{"formula": "rhombohedral BiInSnTe₄", "sg": "R3m, #160", "xc": "LDA", "unit-cell volume (hexagonal axes) [Å³]": 654.9, "number of atoms in the cell": 21}
{"formula": "monoclinic Cl₆Cs₃Rh", "sg": "C2/m, #12", "xc": "r2SCAN+rVV10", "unit-cell volume (Z = 2) [Å³]": 655.6}
{"formula": "ZnSiAs2", "sg": "R3m", "xc": "CHGNet 0.3.0 (machine-learned potential)", "cell volume V (hexagonal axes) [Å³]": 270.2, "number of formula units Z": 3, "volume per atom [Å³]": 22.52}
{"formula": "monoclinic HfPt₂Se₈Sn", "sg": "P2/m, #10", "xc": "r2SCAN+D3(BJ)", "conventional cell volume [Å³]": 284.2, "number of formula units Z": 1}